First-principles data

Na3PaPu2Te6 (C2/m) was studied in r2SCAN+rVV10, where its saturation magnetization equals 0.36 T and its spin polarization at EF equals 100 %.
Within r²SCAN, VCrSi4 (P2) is found to have a saturation magnetization of 0.15 T and a spin polarization at EF of -71 %.
V5WAl2 (Pbam) was studied in r²SCAN, where its saturation magnetization equals 0.077 T and its spin polarization at EF equals -2 %.
Within r²SCAN, CeIn3S6 (P21/m) is found to have a saturation magnetization of 0.052 T.
Within r2SCAN+U, LaCeBr6 (P-6) is found to have a saturation magnetization of 0.046 T.
Within r2SCAN+U, KCu3P3O8F6 (C2/c) is found to have a saturation magnetization of 0.13 T.
Nb2Co7 (Fmmm) was studied in r²SCAN, where its saturation magnetization equals 1.03 T and its spin polarization at EF equals -44 %.
Co2FeV3(PO4)6 (P1) was studied in r2SCAN+U, where its saturation magnetization equals 0.14 T.
Within r²SCAN, MgZrAg2 (P4/mmm) is found to have a saturation magnetization of 0.13 T and a spin polarization at EF of 19 %.
NaUCl4 (C2/m) was studied in r2SCAN+rVV10, where its saturation magnetization equals 0.21 T.
Within r2SCAN+rVV10, K2Au2USe4 (C2/m) is found to have a saturation magnetization of 0.10 T.
Within r²SCAN, LaEu3V4O16 (C222) is found to have a saturation magnetization of 0.61 T.
FeGeIrO6 (P-31c) was studied in r2SCAN+U, where its saturation magnetization equals 0.38 T and its spin polarization at EF equals 100 %.
Within r2SCAN+U, Sn3MoF9 (Cc) is found to have a saturation magnetization of 0.14 T.
CsCeS2 (R-3m) was studied in r2SCAN+rVV10, where its saturation magnetization equals 0.092 T.
Y3Ni8Cu (R3m) was studied in r²SCAN, where its saturation magnetization equals 0.060 T and its spin polarization at EF equals -28 %.
Within r²SCAN, CoFeS4 (P21/c) is found to have a saturation magnetization of 0.14 T and a spin polarization at EF of 100 %.
Within r2SCAN+rVV10, Cs2NaGdAt6 (Fm-3m) is found to have a saturation magnetization of 0.17 T.
Within r2SCAN+U, TlHg2MoF6 (Immm) is found to have a saturation magnetization of 0.054 T.
Ti2Zn (Cmcm) was studied in r²SCAN, where its saturation magnetization equals 0.15 T and its spin polarization at EF equals 7 %.
Within r²SCAN, SrCa2CuF8 (P-1) is found to have a saturation magnetization of 0.070 T.
CuMg2(PO4)2 (P-1) was studied in r²SCAN, where its saturation magnetization equals 0.081 T.
Within r2SCAN+rVV10, K3Sc3UTe8 (R-3m) is found to have a saturation magnetization of 0.045 T.
K4CaPu3O12 (Im-3m) was studied in r²SCAN, where its saturation magnetization equals 0.23 T.
Within r²SCAN, Y5In2Sn (I4/mcm) is found to have a saturation magnetization of 0.053 T and a spin polarization at EF of 66 %.
Tl3AgU2Se6 (C2/m) was studied in r2SCAN+rVV10, where its saturation magnetization equals 0.14 T and its spin polarization at EF equals 100 %.
K3NpCl6 (R-3) was studied in r2SCAN+rVV10, where its saturation magnetization equals 0.14 T.
Within r²SCAN, SrNiAs (P63/mmc) is found to have a saturation magnetization of 0.042 T and a spin polarization at EF of -51 %.
KNpV2O8 (C2/m) was studied in r²SCAN, where its saturation magnetization equals 0.11 T.
Within r²SCAN, LaMnCuSi2 (I-4m2) is found to have a saturation magnetization of 0.51 T and a spin polarization at EF of -32 %.
KPuF6 (P-31c) was studied in r²SCAN, where its saturation magnetization equals 0.22 T.
Within r²SCAN, MoRhPd4 (P2/m) is found to have a saturation magnetization of 0.013 T and a spin polarization at EF of -1 %.